formula, space group, case, theory, result
AgInSe2, R3m, "(11-20) surface, 6.5 Å film", vdW-DF-C09, surface electron affinity 4.60 eV
monoclinic AuGeTe₄, "C2/m, no. 12", -, r²SCAN+rVV10, mean Bader basin volume (Au) 22.7 Å³; mean Bader basin volume (Ge) 18.9 Å³; mean Bader basin volume (Te) 29.3 Å³